PtSbP (P21/c, No. 14) | DFT-r2SCAN | Pt 5d orbital occupancy per atom: 8.7 | normalized first moment of the occupied Pt 5d projected density of states about EF: -4.71 eV | Sb 5s orbital occupancy per atom: 1.7 | normalized first moment of the occupied Sb 5s projected density of states about EF: -9.89 eV | Sb 5p orbital occupancy per atom: 3.2 | normalized first moment of the occupied Sb 5p projected density of states about EF: -4.00 eV
MgZn2Br6·6H2O (Immm, No. 71) | r²SCAN+rVV10 | Br 4p orbital occupancy per atom: 5.6 | VBM-referenced center of mass of the occupied Br 4p partial DOS: -1.03 eV
C12H11BrN2O2 (P-1, No. 2) | r²SCAN+rVV10 | C 2p orbital occupancy per atom: 2.7 | VBM-referenced center of mass of the occupied C 2p partial DOS: -5.34 eV | H 1s orbital occupancy per atom: 0.7 | VBM-referenced center of mass of the occupied H 1s partial DOS: -5.96 eV | O 2p orbital occupancy per atom: 4.5 | VBM-referenced center of mass of the occupied O 2p partial DOS: -4.31 eV
TiWCrMn (F-43m, No. 216) | DFT-r2SCAN | Mn 3d orbital occupancy per atom: 5.9 | normalized first moment of the occupied Mn 3d projected density of states about EF: -1.84 eV
Sr2InN2 (Cmce, No. 64) | DFT-r2SCAN | In 5s orbital occupancy per atom: 1.1 | normalized first moment of the occupied In 5s projected density of states about EF: -5.42 eV | In 5p orbital occupancy per atom: 1.7 | normalized first moment of the occupied In 5p projected density of states about EF: -2.35 eV | N 2p orbital occupancy per atom: 4.5 | normalized first moment of the occupied N 2p projected density of states about EF: -1.19 eV
GeAs2O4 (P21/c, No. 14) | DFT-r2SCAN | Ge 4s orbital occupancy per atom: 1.6 | VBM-referenced center of mass of the occupied Ge 4s partial DOS: -4.66 eV | Ge 4p orbital occupancy per atom: 1.2 | VBM-referenced center of mass of the occupied Ge 4p partial DOS: -3.38 eV | As 4s orbital occupancy per atom: 1.4 | VBM-referenced center of mass of the occupied As 4s partial DOS: -7.72 eV
YPt10Bi (Pmmm, No. 47) | DFT-r2SCAN | Bi 6p orbital occupancy per atom: 2.6 | normalized first moment of the occupied Bi 6p projected density of states about EF: -4.42 eV
Ba2PdP3 (P21/c, No. 14) | r²SCAN+rVV10 | Ba 5p orbital occupancy per atom: 6.0 | normalized first moment of the occupied Ba 5p projected density of states about EF: -13.52 eV | Pd 4d orbital occupancy per atom: 9.4 | normalized first moment of the occupied Pd 4d projected density of states about EF: -3.22 eV | P 3p orbital occupancy per atom: 4.1 | normalized first moment of the occupied P 3p projected density of states about EF: -3.29 eV
NaPb2RhO6 (R3, No. 146) | DFT-r2SCAN | Pb 6s orbital occupancy per atom: 1.2 | normalized first moment of the occupied Pb 6s projected density of states about EF: -7.24 eV | Pb 6p orbital occupancy per atom: 0.9 | normalized first moment of the occupied Pb 6p projected density of states about EF: -4.30 eV | Rh 4d orbital occupancy per atom: 7.0 | normalized first moment of the occupied Rh 4d projected density of states about EF: -2.65 eV
Ba8CuAu2 (C2/m, No. 12) | DFT-r2SCAN | Ba 5p orbital occupancy per atom: 6.0 | normalized first moment of the occupied Ba 5p projected density of states about EF: -14.72 eV | Cu 3d orbital occupancy per atom: 9.9 | normalized first moment of the occupied Cu 3d projected density of states about EF: -3.00 eV | Au 5d orbital occupancy per atom: 9.8 | normalized first moment of the occupied Au 5d projected density of states about EF: -4.95 eV
LiNiUSe3 (P21/m) | DFT-r2SCAN | Ni 3d orbital occupancy per atom: 8.8 | normalized first moment of the occupied Ni 3d projected density of states about EF: -1.88 eV | U 6d orbital occupancy per atom: 2.4 | U 5f orbital occupancy per atom: 2.9 | normalized first moment of the occupied U 5f projected density of states about EF: -0.87 eV | Se 4p orbital occupancy per atom: 4.6
CrMn2CoN (P4/mmm) | DFT-r2SCAN | Cr 3d orbital occupancy per atom: 4.8 | normalized first moment of the occupied Cr 3d projected density of states about EF: -2.59 eV | Mn 3d orbital occupancy per atom: 5.5 | normalized first moment of the occupied Mn 3d projected density of states about EF: -3.02 eV | Co 3d orbital occupancy per atom: 7.7 | normalized first moment of the occupied Co 3d projected density of states about EF: -2.54 eV
VPO4·2H2O (P21/c) | r²SCAN+U | O 2p orbital occupancy per atom: 5.0 | VBM-referenced center of mass of the occupied O 2p partial DOS: -4.80 eV
MnPd12Sb3 (P4/mmm) | DFT-r2SCAN | Mn 3d orbital occupancy per atom: 5.4 | normalized first moment of the occupied Mn 3d projected density of states about EF: -3.18 eV | Pd 4d orbital occupancy per atom: 9.4 | normalized first moment of the occupied Pd 4d projected density of states about EF: -3.03 eV | Sb 5s orbital occupancy per atom: 1.6 | normalized first moment of the occupied Sb 5s projected density of states about EF: -10.09 eV
Li2ZrGeSe4 (P2/m, No. 10) | DFT-r2SCAN | Zr 4d orbital occupancy per atom: 2.6 | Ge 4s orbital occupancy per atom: 1.9 | VBM-referenced center of mass of the occupied Ge 4s partial DOS: -6.76 eV | Ge 4p orbital occupancy per atom: 1.9 | Se 4p orbital occupancy per atom: 4.7 | VBM-referenced center of mass of the occupied Se 4p partial DOS: -3.16 eV
ScGaGe (Cmmm, No. 65) | DFT-r2SCAN | Sc 3d orbital occupancy per atom: 2.0 | normalized first moment of the occupied Sc 3d projected density of states about EF: -2.13 eV | Ga 4s orbital occupancy per atom: 1.2 | normalized first moment of the occupied Ga 4s projected density of states about EF: -6.21 eV | Ga 4p orbital occupancy per atom: 2.0 | normalized first moment of the occupied Ga 4p projected density of states about EF: -3.74 eV
TlLaTiO4 (P4/nmm, No. 129) | r²SCAN+rVV10 | La 4f orbital occupancy per atom: 0.2 | VBM-referenced center of mass of the occupied La 4f partial DOS: -1.45 eV | Ti 3d orbital occupancy per atom: 2.0 | VBM-referenced center of mass of the occupied Ti 3d partial DOS: -3.29 eV | O 2p orbital occupancy per atom: 4.8 | VBM-referenced center of mass of the occupied O 2p partial DOS: -2.16 eV
Ag4BrClF2 (Pmmn, No. 59) | DFT-r2SCAN | F 2p orbital occupancy per atom: 5.7 | VBM-referenced center of mass of the occupied F 2p partial DOS: -3.87 eV
Ca3IrAl3Ge2 (P-62m, No. 189) | DFT-r2SCAN | Ge 4p orbital occupancy per atom: 3.6 | normalized first moment of the occupied Ge 4p projected density of states about EF: -1.91 eV
Y11Ni4Al9 (Cmmm, No. 65) | DFT-r2SCAN | Y 4d orbital occupancy per atom: 2.2 | normalized first moment of the occupied Y 4d projected density of states about EF: -2.03 eV | Ni 3d orbital occupancy per atom: 8.9 | normalized first moment of the occupied Ni 3d projected density of states about EF: -2.02 eV | Al 3p orbital occupancy per atom: 2.3 | normalized first moment of the occupied Al 3p projected density of states about EF: -2.11 eV
AcBiPa2O8 (Pmmm, No. 47) | DFT-r2SCAN | Bi 6s orbital occupancy per atom: 1.9 | VBM-referenced center of mass of the occupied Bi 6s partial DOS: -8.10 eV | Bi 6p orbital occupancy per atom: 1.2 | VBM-referenced center of mass of the occupied Bi 6p partial DOS: -4.16 eV | Ac 6d orbital occupancy per atom: 1.1 | VBM-referenced center of mass of the occupied Ac 6d partial DOS: -3.20 eV
Ba(OH)Br·2H2O (P4/nmm, No. 129) | r²SCAN+rVV10 | Br 4p orbital occupancy per atom: 5.8 | VBM-referenced center of mass of the occupied Br 4p partial DOS: -0.80 eV
Na4Rh3IrSe8 (R-3m) | DFT-r2SCAN | Rh 4d orbital occupancy per atom: 8.0 | VBM-referenced center of mass of the occupied Rh 4d partial DOS: -2.30 eV | Ir 5d orbital occupancy per atom: 7.7 | VBM-referenced center of mass of the occupied Ir 5d partial DOS: -2.35 eV | Se 4p orbital occupancy per atom: 4.6 | VBM-referenced center of mass of the occupied Se 4p partial DOS: -3.21 eV
Sc7V9O24 (P1, No. 1) | r²SCAN+U | Sc 3d orbital occupancy per atom: 1.2 | VBM-referenced center of mass of the occupied Sc 3d partial DOS: -4.83 eV | V 3d orbital occupancy per atom: 3.1 | VBM-referenced center of mass of the occupied V 3d partial DOS: -2.58 eV | O 2p orbital occupancy per atom: 5.0 | VBM-referenced center of mass of the occupied O 2p partial DOS: -4.46 eV